Computed values

Calculations on MoRh$_2$ [No. 62] with r²SCAN yield a phonon-limited resistivity at 300 K along the best direction of 17.16 μΩ cm.